Calculations on BeCuGe2As4 in No. 121 with DFT-r2SCAN yield an average DOS within approximately ±0.2 eV of the Fermi level of 0.377 states/eV per atom.
Calculations on Ir2FeAl in No. 225 with DFT-r2SCAN yield an absolute value of the spin moment μ_S at the Ir site (SOC included) of 0.56 Bohr magnetons, an absolute value of the spin moment μ_S at the Fe site (SOC included) of 3.41 Bohr magnetons and a net spin magnetic moment including spin–orbit interaction of 4.53 μB per formula unit.
Calculations on a Ga5N2P3(1 0 0) slab in No. 44 (5.4 Å film) with DFT-PBEsol yield a γ_surf of 0.9 J m-2.
Calculations on antisite La on the Ga sublattice in La3GaO6 in No. 36 with r2SCAN with HSE06 band edges yield an E(+/0) - E_VBM of 1.11 eV, an E_CBM - E(+/0) of 4.37 eV, an E(0/2-) - E_VBM of 4.51 eV, an E_CBM - E(0/2-) of 0.97 eV and an E(2-/4-) - E_VBM of 4.61 eV.
Calculations on positive charge carriers (holes) in stannite Cu2HgSiTe4 with HSE06+SOC yield a maximum power factor divided by relaxation time at 600 K with a Seebeck coefficient magnitude of at least 100 μV/K of 16 ×10¹⁰ W/(m K² s) and a maximum power factor divided by relaxation time at 900 K with a Seebeck coefficient magnitude of at least 100 μV/K of 37 ×10¹⁰ W/(m K² s).
Calculations on Rb3U2NpO9 in No. 164 with r2SCAN+U yield an energy above the convex hull of 24 meV/atom and a density ρ of 7.60 g/cm^3.
Calculations on C15H16N2O3 in No. 2 with r2SCAN+rVV10 yield a hole effective mass along [100] of 2.1 m_e and a hole eff. mass (16° from ab-plane normal) of 19 m_e.
Calculations on Lu2CuGe4O12 in No. 2 with r2SCAN+U yield an energy above the convex hull of 25 meV/atom and a density ρ of 6.08 g/cm^3.
With DFT-PBEsol, we obtain for TaRuCu4 in F-43m a ΔE_f of 0.0 eV/atom.
With DFT-PBEsol, we obtain for V3N in No. 182 (on the lattice of Fe3N) a minimum optical phonon frequency ω_min at the Γ point (imaginary modes negative) of -51.41 cm-1.
Calculations on Rb2RaU2O7 in No. 139 with r2SCAN+U yield a DOS effective mass m_d* of the conduction band of 9.0 m_e, an effective density of states for electrons at room temperature of 6.8e+20 cm^-3, a spacing of the two lowest conduction bands in the spin channel of the CBM of 0.00 eV, a hole DOS mass m_dh of 38 m_e, a N_v at room temperature of 5.8e+21 cm^-3 and an E(VB) − E(VB−1) in the spin channel of the valence-band maximum of 0.00 eV.
Calculations on a vacancy on the Y sublattice in Y3ScO6 in No. 36 (site 8b at 0.2 0.39 0.05) with r2SCAN with HSE06 band edges yield a N_unpaired (q = +2) of 1, a N_unpaired (q = +1) of 0.00, a N_unpaired (q = 0) of 1, a N_unpaired (q = -1) of 0.00 and a N_unpaired (q = -3) of 0.00.
With DFT-r2SCAN, we obtain for La2Pt6AlGe in No. 12 an intraband plasma frequency of 2.92 eV, a Fermi-surface rms average of v_F of 4.71 ×10⁵ m/s, a product of electrical resistivity ρ and carrier mean free path λ of 29.0 ×10⁻¹⁶ Ω m², a lowest plasma frequency ω_p of 2.47 eV, a largest principal plasma frequency of 3.50 eV and a resistivity × MFP along the best axis of 22.5 ×10⁻¹⁶ Ω m².
Calculations on Si8P7N in No. 8 with DFT-HSE06 yield a mean N–neighbor distance (3 nearest neighbors) of 1.805 Å and a mean P–neighbor distance (3 nearest neighbors) of 2.233 Å.
Calculations on Sc4PdGa3 in No. 25 with DFT-r2SCAN yield an average DOS within approximately ±0.4 eV of the Fermi level of 0.693 states/eV per atom.
With r2SCAN+rVV10, we obtain for CdInAlTeSe3 in No. 1 an electron effective mass at 13° from [11−1] of 0.16 m_e, an electron effective mass at 14° from [1−10] of 0.20 m_e and an electron effective mass at 15° from [111] of 0.22 m_e.